crystal; symmetry; functional; remark; result
scandium cobalt carbide (ScCo2C2); I4/mmm; r²SCAN; -; magnetic moment 0.00 μB/formula unit
tantalum tin vanadium sulfide (Ta2SnVS8); Pmm2; rVV10; "doubtful; another spin order may be lower"; net moment per formula unit 1.67 μB
ScAlO3 (scandium orthoaluminate); Pm-3m; HSE06; -; total spin moment per formula unit 0.00 μB
tantalum nitride (Ta3N4); Amm2; r²SCAN; -; total magnetic moment 0.00 μB per formula unit
CuNd3SiS7; P63; r²SCAN; 4f moments left out; net magnetic moment 0.00 μB/formula unit
barium iridium arsenide (BaIr2As2); I4/mmm; r²SCAN; -; total magnetic moment 0.00 μB/formula unit
NaNi(SO4)F·2H2O; P21/m; r²SCAN+U; -; total moment μ_tot 0.00 μB per formula unit
titanium vanadium nitride (TiVN2); R-3m; PBEsol; -; magnetic moment 0.00 μB/formula unit
lithium iron oxide (Li2FeO3); C2/m; PBE+U; other calculations of this phase find no net moment; net moment per formula unit 4.00 μB
hafnium tantalum titanium oxide (Hf2TaTiO8); P-4m2; PBE; another spin order may be lower; total spin moment per formula unit 0.62 μB
C4H6EuN3O7; P3221; r²SCAN+rVV10; -; magnetic moment per formula unit 2.00 μB
intermetallic ZrSn2; Cmcm; r²SCAN; -; magnetic moment 0.00 μB per formula unit
barium platinum hydride (BaPtH6); R-3m; PBE; -; magnetic moment 0.00 μB/formula unit
intermetallic MnPt2; Immm; PBEsol+SOC; not the ground state; magnetic moment 3.62 μB/formula unit
manganese carbide (Mn7C); Cmmm; r²SCAN; the magnetic order is undecided; net magnetic moment 0.00 μB/formula unit
BaSc2Se4; Pnma; r²SCAN+rVV10; -; magnetic moment 0.00 μB/formula unit